DFT results

With GGA-PBEsol, we obtain for InAlP₂ (P4̄m2) a compression modulus of 76 GPa.

Calculations on BaGe2 (P-3m1) with GGA-PBEsol yield a compression modulus of 49 GPa.

Calculations on Li₂CdGe (P6₃/mmc) with r²SCAN yield a compression modulus of 41 GPa.

With r²SCAN, we obtain for Nb₃W₃Al₂ (R32) a compression modulus of 211 GPa.

Calculations on Ba₃SrO₄ (Pm3̄m) with GGA-PBEsol yield a compression modulus of 81 GPa.

With r²SCAN+rVV10, we obtain for BaBe₂V₂O₈ (P1̄) a compression modulus of 77 GPa.

Calculations on Mg6As2O11 (P-1) with GGA-PBE yield a compression modulus of 119 GPa.

Calculations on TiNbTaAl₅ (P4/mmm) with GGA-PBEsol yield a compression modulus of 132 GPa.

With GGA-PBEsol, we obtain for AuAgLi₂ (Fm3̄m) a compression modulus of 61 GPa.

Calculations on Pd₃AuS₄ (P4₂/m) with r²SCAN yield a compression modulus of 116 GPa.

With GGA-PBEsol, we obtain for NiCuGa (P3m1) a compression modulus of 150 GPa.

With PET-OMat-S (machine-learned potential), we obtain for WMoC (I41md) a compression modulus of 267 GPa.